Simulation summary

Task: estimate the r2SCAN+rVV10 result for Zr$_4$PbS$_8$ in R$\bar{3}$m, no. 166.
Answer: enthalpy of formation -1.63 eV per atom

Task: estimate the DFT (r2SCAN) result for Ti$_3$SbN in C2/m, no. 12.
Answer: enthalpy of formation -1.03 eV per atom